Calculated properties

r²SCAN with HSE06 band edges run on BaNbSbO6 [P-31c], N on O's site finished: zero phonon line (hole capture at charge -1) = 2.17 eV, relaxation energy (hole capture at charge -1) = 1.08 eV, mean phonon energy (hole capture at charge -1) = 54 meV, lower bound on the Huang Rhys factor (hole capture at charge -1) = 20.0, classical barrier to nonradiative capture (hole capture at charge -1) = 0.27 eV, emission peak if radiative (hole capture at charge -1) = 1.09 eV
r²SCAN with HSE06 band edges run on Cu2HgO4 [I41/a], interstitial Cu (remark: further charges may be stable) finished: zero phonon line (hole capture at charge +1) = 0.88 eV, relaxation energy (hole capture at charge +1) = 0.29 eV, emission peak if radiative (hole capture at charge +1) = 0.59 eV, emission width at 300 K (hole capture at charge +1) = 0.29 eV
r²SCAN+rVV10 with HSE06 band edges run on BaAgScSe3 [P21/m, No. 11], Mn replacing Sc (MnSc) finished: zero phonon line (electron capture at charge 0) = 1.13 eV, relaxation energy (electron capture at charge 0) = 0.30 eV, mean phonon energy (electron capture at charge 0) = 21 meV, emission peak if radiative (electron capture at charge 0) = 0.83 eV
r²SCAN with HSE06 band edges run on alpha-quartz-type GaAsO4 [P3121], interstitial Ga (remark: further charges may be stable) finished: zero phonon line (hole capture at charge +2) = 3.01 eV, relaxation energy (hole capture at charge +2) = 2.16 eV
r²SCAN with HSE06 band edges run on YScO2(O2) [Cm, No. 8], C replacing O (CO), Wyckoff site 2a, x = 0.78, y = 0, z = 0.66 finished: zero phonon line (hole capture at charge 0) = 2.85 eV, relaxation energy (hole capture at charge 0) = 1.40 eV, mean phonon energy (hole capture at charge 0) = 78 meV, classical barrier to nonradiative capture (hole capture at charge 0) = 0.37 eV, emission peak if radiative (hole capture at charge 0) = 1.45 eV, emission width at 300 K (hole capture at charge 0) = 0.82 eV
r²SCAN with HSE06 band edges run on Zn2SnSiP4 [I-4, No. 82], Sb replacing Sn (SbSn) finished: zero phonon line (hole capture at charge 0) = 1.40 eV, relaxation energy (hole capture at charge 0) = 0.23 eV, mean phonon energy (hole capture at charge 0) = 36 meV, lower bound on the Huang Rhys factor (hole capture at charge 0) = 6.4, classical barrier to nonradiative capture (hole capture at charge 0) = 1.50 eV, emission peak if radiative (hole capture at charge 0) = 1.17 eV
r²SCAN with HSE06 band edges run on BaZn2(AsO4)2 [P21/c, No. 14], Ba-site vacancy (VBa) finished: zero phonon line (electron capture at charge -1) = 3.07 eV, relaxation energy (electron capture at charge -1) = 1.16 eV, mean phonon energy (electron capture at charge -1) = 62 meV, lower bound on the Huang Rhys factor (electron capture at charge -1) = 18.7, classical barrier to nonradiative capture (electron capture at charge -1) = 0.78 eV, emission peak if radiative (electron capture at charge -1) = 1.91 eV
r²SCAN with HSE06 band edges run on YSc3Se6 [P21/m, No. 11], Y-site vacancy (VY) finished: zero phonon line (electron capture at charge -1) = 0.60 eV
r²SCAN with HSE06 band edges run on Sr2(NO3)(OH)3 [P-62m], S on O's site, site 3f at 0.81 0 0 (remark: further charges may be stable) finished: zero phonon line (electron capture at charge +2) = 2.85 eV
r²SCAN with HSE06 band edges run on Zn2MoO4(TeO3) [P21], Te on Mo's site (remark: further charges may be stable) finished: zero phonon line (hole capture at charge -2) = 2.71 eV, relaxation energy (hole capture at charge -2) = 0.91 eV, mean phonon energy (hole capture at charge -2) = 40 meV, lower bound on the Huang Rhys factor (hole capture at charge -2) = 23.1, classical barrier to nonradiative capture (hole capture at charge -2) = 0.88 eV, emission peak if radiative (hole capture at charge -2) = 1.79 eV
r²SCAN with HSE06 band edges run on Y3ScO6 [Cmc21], N on O's site, site 4a at 0 0.48 0.83 finished: zero phonon line (electron capture at charge 0) = 3.30 eV, relaxation energy (electron capture at charge 0) = 1.08 eV, mean phonon energy (electron capture at charge 0) = 59 meV, lower bound on the Huang Rhys factor (electron capture at charge 0) = 18.4, emission peak if radiative (electron capture at charge 0) = 2.22 eV
r²SCAN with HSE06 band edges run on TaON [C2/m], Co on Ta's site, site 4i at 0.19 0 0.8 finished: zero phonon line (electron capture at charge -1) = 1.85 eV, relaxation energy (electron capture at charge -1) = 0.54 eV, mean phonon energy (electron capture at charge -1) = 78 meV, lower bound on the Huang Rhys factor (electron capture at charge -1) = 6.9, classical barrier to nonradiative capture (electron capture at charge -1) = 0.79 eV, emission peak if radiative (electron capture at charge -1) = 1.31 eV
r²SCAN with HSE06 band edges run on Be5Te3Se2 [I-4m2, No. 119], interstitial Be (Be_i) (remark: further charges may be stable) finished: zero phonon line (electron capture at charge +2) = 1.35 eV, relaxation energy (electron capture at charge +2) = 0.55 eV, emission peak if radiative (electron capture at charge +2) = 0.81 eV, emission width at 300 K (electron capture at charge +2) = 0.40 eV
r²SCAN with HSE06 band edges run on LiN3 [C2/m, No. 12], interstitial H (H_i) finished: zero phonon line (electron capture at charge +1) = 2.93 eV, relaxation energy (electron capture at charge +1) = 2.09 eV
r²SCAN+rVV10 with HSE06 band edges run on Cs2Ac2ZrSe6 [C2/m], Cr on Zr's site finished: zero phonon line (electron capture at charge +1) = 1.96 eV, relaxation energy (electron capture at charge +1) = 1.27 eV, mean phonon energy (electron capture at charge +1) = 23 meV, classical barrier to nonradiative capture (electron capture at charge +1) = 0.09 eV, emission peak if radiative (electron capture at charge +1) = 0.69 eV, emission width at 300 K (electron capture at charge +1) = 0.62 eV
r²SCAN+rVV10 with HSE06 band edges run on TlCuThSe3 [Cmcm, No. 63], Cu on the Tl site (CuTl) finished: zero phonon line (hole capture at charge -2) = 2.00 eV, relaxation energy (hole capture at charge -2) = 0.92 eV, emission peak if radiative (hole capture at charge -2) = 1.08 eV, emission width at 300 K (hole capture at charge -2) = 0.52 eV
r²SCAN+rVV10 with HSE06 band edges run on In2Se2S [I41md, No. 109], Mg replacing In (MgIn) (remark: further charges may be stable) finished: zero phonon line (electron capture at charge 0) = 1.61 eV, relaxation energy (electron capture at charge 0) = 0.84 eV, mean phonon energy (electron capture at charge 0) = 19 meV, lower bound on the Huang Rhys factor (electron capture at charge 0) = 42.9, classical barrier to nonradiative capture (electron capture at charge 0) = 0.18 eV, emission peak if radiative (electron capture at charge 0) = 0.78 eV
r²SCAN with HSE06 band edges run on Mg2C3 [C2/m, No. 12], P replacing C (PC), on the 4i (0.2, 0, 0.24) site (remark: further charges may be stable) finished: zero phonon line (hole capture at charge -1) = 1.20 eV, relaxation energy (hole capture at charge -1) = 0.66 eV, mean phonon energy (hole capture at charge -1) = 66 meV, lower bound on the Huang Rhys factor (hole capture at charge -1) = 10.0, classical barrier to nonradiative capture (hole capture at charge -1) = 0.11 eV, emission peak if radiative (hole capture at charge -1) = 0.55 eV
r²SCAN with HSE06 band edges run on γ-TeO2, Fe replacing Te (FeTe) finished: zero phonon line (hole capture at charge -2) = 2.92 eV, relaxation energy (hole capture at charge -2) = 1.15 eV, mean phonon energy (hole capture at charge -2) = 50 meV, lower bound on the Huang Rhys factor (hole capture at charge -2) = 23.0, classical barrier to nonradiative capture (hole capture at charge -2) = 0.68 eV, emission peak if radiative (hole capture at charge -2) = 1.77 eV
r²SCAN+rVV10 with HSE06 band edges run on MgZnSe2 [Pmc21, No. 26], Li replacing Mg (LiMg) (remark: further charges may be stable) finished: zero phonon line (electron capture at charge 0) = 2.40 eV, relaxation energy (electron capture at charge 0) = 0.38 eV, mean phonon energy (electron capture at charge 0) = 29 meV, lower bound on the Huang Rhys factor (electron capture at charge 0) = 12.9, classical barrier to nonradiative capture (electron capture at charge 0) = 2.71 eV, emission peak if radiative (electron capture at charge 0) = 2.03 eV
r²SCAN+rVV10 with HSE06 band edges run on CdAlSbTe [R3m, No. 160], Al-site vacancy (VAl) (remark: further charges may be stable) finished: zero phonon line (hole capture at charge -3) = 1.16 eV, relaxation energy (hole capture at charge -3) = 0.16 eV, mean phonon energy (hole capture at charge -3) = 21 meV, lower bound on the Huang Rhys factor (hole capture at charge -3) = 7.7, classical barrier to nonradiative capture (hole capture at charge -3) = 1.57 eV, emission peak if radiative (hole capture at charge -3) = 1.00 eV
r²SCAN+rVV10 with HSE06 band edges run on BaCaMgSbP [Cmc21, No. 36], O replacing P (OP) finished: zero phonon line (hole capture at charge 0) = 0.91 eV, relaxation energy (hole capture at charge 0) = 0.51 eV, mean phonon energy (hole capture at charge 0) = 26 meV, classical barrier to nonradiative capture (hole capture at charge 0) = 0.08 eV
r²SCAN with HSE06 band edges run on PdB2O4 [I-42d], O vacancy, site 8d at 0.25 0.25 0.12 (remark: further charges may be stable) finished: zero phonon line (electron capture at charge +2) = 2.10 eV, relaxation energy (electron capture at charge +2) = 0.48 eV, emission peak if radiative (electron capture at charge +2) = 1.62 eV
r²SCAN+rVV10 with HSE06 band edges run on WO(P2O7) [C2/m, No. 12], N replacing O (NO), on the 4i (0.37, 0, 0.19) site finished: zero phonon line (electron capture at charge 0) = 1.89 eV, relaxation energy (electron capture at charge 0) = 1.12 eV, mean phonon energy (electron capture at charge 0) = 87 meV, lower bound on the Huang Rhys factor (electron capture at charge 0) = 12.8, classical barrier to nonradiative capture (electron capture at charge 0) = 0.14 eV, emission peak if radiative (electron capture at charge 0) = 0.78 eV
hybrid DFT (HSE06) run on rhombohedral LaAlO3, La-site vacancy (VLa) finished: zero phonon line (electron capture at charge -2) = 4.57 eV, relaxation energy (electron capture at charge -2) = 1.24 eV, mean phonon energy (electron capture at charge -2) = 64 meV, lower bound on the Huang Rhys factor (electron capture at charge -2) = 19.3, classical barrier to nonradiative capture (electron capture at charge -2) = 2.24 eV, emission peak if radiative (electron capture at charge -2) = 3.33 eV
r²SCAN+rVV10 with HSE06 band edges run on InSbS3 [Pnma, No. 62], In on the Sb site (InSb) finished: zero phonon line (hole capture at charge -1) = 1.71 eV, relaxation energy (hole capture at charge -1) = 0.59 eV, mean phonon energy (hole capture at charge -1) = 21 meV, lower bound on the Huang Rhys factor (hole capture at charge -1) = 28.6, classical barrier to nonradiative capture (hole capture at charge -1) = 0.53 eV, emission peak if radiative (hole capture at charge -1) = 1.12 eV
DD-RSH-CAM run on HfZrO4 [Cmmm, No. 65], W replacing Zr (WZr) finished: zero phonon line (hole capture at charge +1) = 3.35 eV, relaxation energy (hole capture at charge +1) = 1.32 eV, mean phonon energy (hole capture at charge +1) = 80 meV, lower bound on the Huang Rhys factor (hole capture at charge +1) = 16.4, classical barrier to nonradiative capture (hole capture at charge +1) = 0.78 eV, emission peak if radiative (hole capture at charge +1) = 2.03 eV
r²SCAN with HSE06 band edges run on 4H-SiC [P63mc], Cd on C's site, site 2b at 1/3 2/3 0.44 (remark: further charges may be stable) finished: zero phonon line (electron capture at charge +2) = 1.59 eV, relaxation energy (electron capture at charge +2) = 0.22 eV, mean phonon energy (electron capture at charge +2) = 78 meV, lower bound on the Huang Rhys factor (electron capture at charge +2) = 2.7, classical barrier to nonradiative capture (electron capture at charge +2) = 2.18 eV, emission peak if radiative (electron capture at charge +2) = 1.37 eV
r²SCAN with HSE06 band edges run on BiZn2VO6 [P-1], Zn on Bi's site finished: zero phonon line (electron capture at charge 0) = 2.81 eV, relaxation energy (electron capture at charge 0) = 0.68 eV, mean phonon energy (electron capture at charge 0) = 51 meV, classical barrier to nonradiative capture (electron capture at charge 0) = 1.65 eV, emission peak if radiative (electron capture at charge 0) = 2.12 eV, emission width at 300 K (electron capture at charge 0) = 0.51 eV
r²SCAN with HSE06 band edges run on Ba2SrSeO6 [Fm-3m, No. 225], interstitial O (O_i) (remark: further charges may be stable) finished: zero phonon line (electron capture at charge -1) = 1.01 eV, relaxation energy (electron capture at charge -1) = 0.92 eV, mean phonon energy (electron capture at charge -1) = 46 meV, lower bound on the Huang Rhys factor (electron capture at charge -1) = 19.9, classical barrier to nonradiative capture (electron capture at charge -1) = 0.00 eV
r²SCAN with HSE06 band edges run on corundum-type Mg4Nb2O9, interstitial O (O_i) finished: zero phonon line (electron capture at charge -1) = 2.67 eV, relaxation energy (electron capture at charge -1) = 1.22 eV, mean phonon energy (electron capture at charge -1) = 67 meV, lower bound on the Huang Rhys factor (electron capture at charge -1) = 18.3, classical barrier to nonradiative capture (electron capture at charge -1) = 0.43 eV, emission peak if radiative (electron capture at charge -1) = 1.45 eV
r²SCAN+rVV10 with HSE06 band edges run on K2SeBr6 [P4/mnc], O on Br's site, site 4e at 0 0 0.24 finished: zero phonon line (electron capture at charge 0) = 1.30 eV, relaxation energy (electron capture at charge 0) = 0.94 eV, mean phonon energy (electron capture at charge 0) = 19 meV, classical barrier to nonradiative capture (electron capture at charge 0) = 0.04 eV